r2SCAN+rVV10 with HSE06 band edges predicts that monolayer PtS2 contacted by IrO2(110) (remark: this method failed a lab check: a barrier's change between two contacts, against spectra) has a ΦBn of 1.434 eV and a ΦBp of 1.217 eV.

r2SCAN+U gives orthorhombic ZnCoPu2O8 (space group Cmmm) an energy above hull (E_hull) of 166 meV/atom and a calculated density of 8.38 g/cc.

r2SCAN predicts that non-crystalline Ge6S57Se37 (remark: a learned potential made the glass) has a low-frequency dielectric constant of 5.879.

r2SCAN predicts that Sr2Au3ZnIn4 (space group P-4m2) has a density of states at the Fermi level of 0.44 per eV per atom.